First-principles data

Q: What does r2SCAN+rVV10 shifted to the HSE06 gap give for GaTeSe2 in No. 1?
A: The refractive index at 589 nm in a direction 43° from the b axis is 3.33, the refractive index at 589 nm in a direction 48° from the b axis is 3.64 and the refractive index at 589 nm at 24° to the c axis is 4.12.

Q: What does r2SCAN with HSE06 band edges give for a Fe_i center in ceria (cerium dioxide) (remark: further charges may be stable)?
A: The trap depth E_c − E_t (4+/3+) is 2.61 eV, the trap depth E_c − E_t (3+/2+) is 2.08 eV, the trap level E_t − E_v (2+/+) is 1.92 eV and the trap depth E_c − E_t (2+/+) is 1.59 eV.

Q: What does r2SCAN give for SnCu2Ba2 in No. 15?
A: The real part ε_1 of the complex permittivity for 633 nm light is -3.0 and the optical dielectric constant (imaginary part, 633 nm) is 16.

Task: estimate the r2SCAN+rVV10 result for Sr2ICl3 in No. 38.
Answer: electron effective mass m* 0.45 m0

Task: estimate the BEEF-vdW result for Fe2Ta2LaSr3O12 in No. 1 (non-spin-polarized).
Answer: N(E) within ~0.4 eV of E_F 0.537 states/eV per atom

Task: estimate the r2SCAN result for Rh4HfSc2Y in No. 166.
Answer: wavelength at the reflectance minimum 420 nm and reflectivity at the dip 31 %

Q: What does r2SCAN+U give for InVF6 in P-31c?
A: The hole effective mass m_h* in the (001) plane is 26 m0.

Task: estimate the r2SCAN+rVV10 result for an orthorhombic MoO3(100)/cubic ZnGa2O4(100) stack.
Answer: work per unit area to separate the interface into two free surfaces 0.813 J/m2, smallest cross-interface atomic separation 1.90 Å and interfacial dipole -0.227 eV

Task: estimate the r2SCAN result for Tm2S3 in R-3c (remark: 4f levels left out).
Answer: theoretical E_g^dir 3.17 eV

Q: What does r2SCAN+rVV10 give for LaK2CsI6 in No. 146?
A: The V/N is 50.5 Å³/atom.

Q: What does r2SCAN with HSE06 band edges give for strontium magnesium molybdate in No. 87 (remark: only lower bounds)?
A: The p-type limit of E_F − E_V is 1.76 eV and the n-type doping limit (E_CBM − E_F) is -0.82 eV.

Q: What does r2SCAN+rVV10 give for Co3MgCa2NaSi3 in No. 129?
A: The V/N is 18.7 Å³/atom.